{"formula": "Cd3F3H4O5Tl", "sg": "P21", "xc": "HSE06+D3", "magnetic moment [μB/formula unit]": 0.00}